We ran DFT-HSE06 on a complex of an Y-for-Hf substitution and a Sc-for-Hf substitution in HfZrO4 [Pc] (ordered alloy) (remark: the host may rearrange around Sc_Hf–Y_Hf(+1)) and found that its M_tot (q = +1) is 1 Bohr magnetons.

When a complex of a vacancy on the O sublattice and a La-for-Al substitution in alpha-Al2O3 [R-3c] is calculated with DFT-HSE06, the M_tot (q = +2) is 0 Bohr magnetons, the M_tot (q = +1) is 1 Bohr magnetons, the M_tot (q = 0) is 0 Bohr magnetons and the M_tot (q = -1) is 1 Bohr magnetons.